Task: estimate the r2SCAN+U result for RbNp(PO4)2 in C2/m, No. 12.
Answer: electron occupation of the 3p subshell per phosphorus atom 1.0, phosphorus 3p band centre (filled states only, valence band top at zero) -4.72 eV, electron occupation of the 2p subshell per oxygen atom 4.9 and oxygen 2p band centre (filled states only, valence band top at zero) -2.63 eV

Q: What does r²SCAN give for the yttrium platinum gallium germanide Y2Pt4Ga3Ge in P-4m2, No. 115?
A: The electron occupation of the 4d subshell per yttrium atom is 1.9, the occupied Y 4d band centre relative to EF is -2.82 eV, the electron occupation of the 5d subshell per platinum atom is 8.9, the occupied Pt 5d band centre relative to EF is -3.96 eV, the electron occupation of the 4s subshell per gallium atom is 1.2 and the occupied Ga 4s band centre relative to EF is -7.28 eV.

Task: estimate the r2SCAN+rVV10 result for C12H17MnN3 in P-1.
Answer: electron occupation of the 2p subshell per nitrogen atom 3.5, nitrogen 2p band centre (filled states only, valence band top at zero) -4.93 eV, electron occupation of the 1s subshell per hydrogen atom 0.7, hydrogen 1s band centre (filled states only, valence band top at zero) -6.80 eV, electron occupation of the 3d subshell per manganese atom 5.3 and manganese 3d band centre (filled states only, valence band top at zero) -2.42 eV

Q: What does r²SCAN give for the magnesium molybdenum nitride Mg3MoN3 in Cmcm, No. 63?
A: The electron occupation of the 4d subshell per molybdenum atom is 4.6, the molybdenum 4d band centre (filled states only, valence band top at zero) is -3.63 eV, the electron occupation of the 2p subshell per nitrogen atom is 4.6 and the nitrogen 2p band centre (filled states only, valence band top at zero) is -3.98 eV.

Task: estimate the r²SCAN result for Ho-124 (Ba2HoCu4O8).
Answer: electron occupation of the 5p subshell per barium atom 5.9, occupied Ba 5p band centre relative to EF -11.38 eV, electron occupation of the 5d subshell per holmium atom 1.2, occupied Ho 5d band centre relative to EF -3.84 eV, electron occupation of the 3d subshell per copper atom 9.2 and occupied Cu 3d band centre relative to EF -2.87 eV

Task: estimate the r2SCAN+rVV10 result for the barium silver antimonide BaAg3Sb2 in P-3m1, No. 164.
Answer: electron occupation of the 5p subshell per antimony atom 4.3 and occupied Sb 5p band centre relative to EF -2.29 eV

Task: estimate the r²SCAN result for CuAu6Sb in P4/mmm.
Answer: electron occupation of the 3d subshell per copper atom 9.8, occupied Cu 3d band centre relative to EF -2.26 eV, electron occupation of the 5d subshell per gold atom 9.7, occupied Au 5d band centre relative to EF -4.45 eV, electron occupation of the 5s subshell per antimony atom 1.9 and occupied Sb 5s band centre relative to EF -9.33 eV

Task: estimate the r2SCAN+rVV10 result for C18H20O8P2Pb in C2, No. 5.
Answer: electron occupation of the 6s subshell per lead atom 1.9, lead 6s band centre (filled states only, valence band top at zero) -4.72 eV, electron occupation of the 6p subshell per lead atom 0.8, lead 6p band centre (filled states only, valence band top at zero) -3.37 eV, electron occupation of the 1s subshell per hydrogen atom 0.7 and hydrogen 1s band centre (filled states only, valence band top at zero) -5.14 eV

Q: What does r²SCAN give for K2CeNpN4 in P2/m?
A: The electron occupation of the 3p subshell per potassium atom is 6.0, the potassium 3p band centre (filled states only, valence band top at zero) is -14.37 eV, the electron occupation of the 5d subshell per cerium atom is 1.7, the cerium 5d band centre (filled states only, valence band top at zero) is -2.49 eV, the electron occupation of the 4f subshell per cerium atom is 1.0 and the cerium 4f band centre (filled states only, valence band top at zero) is -1.16 eV.

Task: estimate the r2SCAN+rVV10 result for C11H11NO2 in P21.
Answer: electron occupation of the 2p subshell per carbon atom 2.7, carbon 2p band centre (filled states only, valence band top at zero) -4.56 eV, electron occupation of the 1s subshell per hydrogen atom 0.7, hydrogen 1s band centre (filled states only, valence band top at zero) -5.32 eV, electron occupation of the 2p subshell per oxygen atom 4.6 and oxygen 2p band centre (filled states only, valence band top at zero) -3.52 eV

Task: estimate the r2SCAN+rVV10 result for Tl2SnSeS in P2_1/m, No. 11.
Answer: electron occupation of the 4p subshell per selenium atom 4.5, selenium 4p band centre (filled states only, valence band top at zero) -2.96 eV, electron occupation of the 3p subshell per sulfur atom 4.6 and sulfur 3p band centre (filled states only, valence band top at zero) -3.16 eV

Task: estimate the r²SCAN result for glaserite-type K3ErV2O8 in P-3m1, No. 164.
Answer: electron occupation of the 2p subshell per oxygen atom 4.9 and oxygen 2p band centre (filled states only, valence band top at zero) -1.69 eV

Task: estimate the r2SCAN+U result for the rubidium iron protactinium oxide RbFePaO5 in C2/c, No. 15.
Answer: electron occupation of the 5f subshell per protactinium atom 1.5, protactinium 5f band centre (filled states only, valence band top at zero) -1.89 eV, electron occupation of the 2p subshell per oxygen atom 4.8 and oxygen 2p band centre (filled states only, valence band top at zero) -2.09 eV

Q: What does r²SCAN give for Nb2CrFe in Fm-3m?
A: The electron occupation of the 4d subshell per niobium atom is 4.3, the occupied Nb 4d band centre relative to EF is -2.49 eV, the electron occupation of the 3d subshell per chromium atom is 5.2, the occupied Cr 3d band centre relative to EF is -1.54 eV, the electron occupation of the 3d subshell per iron atom is 6.8 and the occupied Fe 3d band centre relative to EF is -2.07 eV.

Task: estimate the r2SCAN+rVV10 result for the lead cerium iodide PbCeI6 in C2/c, No. 15.
Answer: electron occupation of the 6s subshell per lead atom 2.0, lead 6s band centre (filled states only, valence band top at zero) -6.69 eV, electron occupation of the 6p subshell per lead atom 1.6, electron occupation of the 5d subshell per cerium atom 2.1, electron occupation of the 4f subshell per cerium atom 1.1 and cerium 4f band centre (filled states only, valence band top at zero) -0.75 eV

Q: What does r²SCAN give for Zr5SiSb2 in I4/mcm, No. 140?
A: The electron occupation of the 5p subshell per antimony atom is 3.6 and the occupied Sb 5p band centre relative to EF is -3.70 eV.

Q: What does r²SCAN give for δ-LaB3O6?
A: The electron occupation of the 2p subshell per oxygen atom is 4.9 and the oxygen 2p band centre (filled states only, valence band top at zero) is -3.17 eV.

Task: estimate the r²SCAN result for Sc6RhIr5 in Cmmm.
Answer: electron occupation of the 3d subshell per scandium atom 1.8, occupied Sc 3d band centre relative to EF -3.07 eV, electron occupation of the 4d subshell per rhodium atom 8.4, occupied Rh 4d band centre relative to EF -2.97 eV, electron occupation of the 5d subshell per iridium atom 8.1 and occupied Ir 5d band centre relative to EF -3.22 eV

Task: estimate the r²SCAN result for LaP3O9 in Cc, No. 9.
Answer: electron occupation of the 5d subshell per lanthanum atom 1.0, lanthanum 5d band centre (filled states only, valence band top at zero) -3.20 eV, electron occupation of the 4f subshell per lanthanum atom 0.2, lanthanum 4f band centre (filled states only, valence band top at zero) -1.95 eV, electron occupation of the 3p subshell per phosphorus atom 1.1 and phosphorus 3p band centre (filled states only, valence band top at zero) -5.43 eV

Task: estimate the r²SCAN result for Sc8As3Se4 in C2/m, No. 12.
Answer: electron occupation of the 4p subshell per selenium atom 4.7 and occupied Se 4p band centre relative to EF -5.10 eV

Task: estimate the r²SCAN result for MgCoB in P4/nmm.
Answer: electron occupation of the 3d subshell per cobalt atom 8.0, occupied Co 3d band centre relative to EF -2.26 eV, electron occupation of the 2p subshell per boron atom 3.0 and occupied B 2p band centre relative to EF -3.73 eV

Task: estimate the r²SCAN result for the thorium plutonium carbide ThPu2C2 in R-3m, No. 166.
Answer: electron occupation of the 2p subshell per carbon atom 3.0 and occupied C 2p band centre relative to EF -2.17 eV

Task: estimate the r2SCAN+U+rVV10 result for the cesium copper mercury chloride Cs2CuHgCl6 in I4/mmm, No. 139.
Answer: electron occupation of the 3p subshell per chlorine atom 5.6 and chlorine 3p band centre (filled states only, valence band top at zero) -1.90 eV

Task: estimate the r2SCAN+U result for Fe2Al4Si5O18 in Cccm, No. 66.
Answer: electron occupation of the 3d subshell per iron atom 6.2, iron 3d band centre (filled states only, valence band top at zero) -3.23 eV, electron occupation of the 3p subshell per aluminum atom 0.7, aluminum 3p band centre (filled states only, valence band top at zero) -5.39 eV, electron occupation of the 3p subshell per silicon atom 0.9 and silicon 3p band centre (filled states only, valence band top at zero) -5.98 eV